Computed values

compound & space group & functional & result \\
\hline
monoclinic Sc6C2NSe3 & C2/m, monoclinic & r2SCAN meta-GGA & E_f -1.58 eV/atom \\
CsLiBeBr4 & P21/m & r²SCAN+rVV10 & ΔE_hull 18 meV atom⁻¹; cohesive energy (E_coh) 3.35 eV/atom; crystal density 3.90 g/cm^3 \\